First-principles data

Li₃SbSe₃ [R3c, #161]; HSE06 hybrid DFT; calculated Eg: 2.8 eV
KTlHfF6 [P-31c]; r2SCAN meta-GGA; energy above the hull (EAH): 44 meV atom⁻¹; cohesive energy per atom: 5.02 eV per atom; density: 5.02 g/cm^3; SOC-corrected formation energy: -3.376 eV per atom